Calculated properties

formula & symmetry & functional & Frohlich mass (hole) [m_e] & Frohlich mass (electron) [m_e] \\
\hline
corundum-type indium sesquioxide & - & r²SCAN & 4.3 & 0.19 \\
wolframite indium tantalate & - & r²SCAN & 2.3 & 1.2 \\
Mg$_3$ZnO$_4$ & No. 123 & r²SCAN & 1.3 & 0.35 \\
Pb$_2$ZrTiO$_6$ (PZT 50/50) & No. 107 & r²SCAN & 0.58 & 1.3 \\